Computed values

Compound & Symmetry & Method & Remark & Result \\
\hline
Mg5Pt2Ag & Pbam & r2SCAN meta-GGA & - & absorption cross section per particle volume (C_abs/V) for a small sphere immersed in water, 400 to 700 nm 25 μm²/μm³; absorption cross section per particle volume (C_abs/V) for a small sphere immersed in water, 700 to 1350 nm 1.9 μm²/μm³ \\
Na3Nd2PmTe6 & #12 & HSE06 hybrid DFT & 4f levels left out & calculated Eg (direct) 2.27 eV; calculated electronic band gap Eg with SOC included 1.42 eV; calculated minimum vertical band gap in the presence of SOC 2.14 eV \\
Na2AgAuTe2 & P-6m2 & HSE06 hybrid DFT & - & frequency of the lowest Γ-point optical mode (negative values denote imaginary frequencies) 10.41 cm⁻¹ \\
ordered Sr0.5Ca0.5AlSiN3 & #1 & r2SCAN meta-GGA & - & density-of-states mass of conduction electrons 2.4 m0; effective density of states in the conduction band at 300 K 9.4e+19 cm^-3; CB1–CB2 separation 0.29 eV; hole eff. mass 1.3 m0; hole density-of-states effective mass 2.1 m0; effective valence band density of states (300 K) 7.4e+19 cm^-3 \\